Calculated properties

Crystal, Space group, Method, Volume of the unit cell (hexagonal axes) [Å³], Number of formula units Z
rhombohedral CsRb2Ag3P2, R-3m, GGA-PBEsol, 678.5, 3